Simulation summary

According to r²SCAN, Ge1 Zn1 Zr1 in Pnma, no. 62 has a mean Bader basin volume V$_{Bader}$ of Zr of 15.6 Å^3, a mean Bader basin volume V$_{Bader}$ of Zn of 14.9 Å^3 and a mean Bader basin volume V$_{Bader}$ of Ge of 20.7 Å^3. At the HSE06 level, Cr2 Ga1 O6 Rh1 in R3, no. 146 shows a formation enthalpy of -1.9 eV per atom. According to r2SCAN+rVV10, C$_{13}$H$_7$ClN$_2$O$_2$ in P$\bar{1}$, no. 2 has a first-neighbor distance r(C–H) of 1.08 angstrom, a first-neighbor distance r(C–O) of 1.21 angstrom, a first-neighbor distance r(C–N) of 1.33 angstrom, a closest C–C contact distance of 1.38 angstrom and a first-neighbor distance r(C–Cl) of 1.73 angstrom. According to r2SCAN+rVV10 with HSE06 band edges, MoS$_2$(0001) (P6$_3$/mmc) covered by LaAlO$_3$(0001) (R$\bar{3}$c) has a valence band offset ΔE$_v$ (positive if lower in MoS$_2$) of -1.59 eV and a conduction band offset ΔE$_c$ (positive if lower in MoS$_2$) of 2.21 eV. At the r2SCAN+rVV10 level, C$_9$H$_{20}$Br$_4$ClN in I$\bar{4}$, no. 82 shows a formation enthalpy of -0.2 eV per atom. At the HSE06 level, C$_{11}$H$_{18}$N$_2$Sn in P$\bar{1}$, no. 2 shows a calculated E$_{gap}$ of 3.9 eV. At the r²SCAN level, lammerite-beta (Cu3(AsO4)2) in P21/c shows an energy above the convex hull of 6 meV atom⁻¹, a cohesion energy of 4.16 eV per atom and a density ρ of 5.03 g/cc. Experimentally, Cu3(AsO4)2 (lammerite, P21/c) has a density of 5.18 g/cm³. At the r²SCAN level, Gd1 H3 S3 in P6$_3$/m, no. 176 shows a Gd atomic magnetic moment μ(Gd) of 7.00 Bohr magnetons.